First-principles data

GaPtScSi in Amm2, orthorhombic was studied in r2SCAN, where its states at the Fermi level equals 0.27 per eV per atom.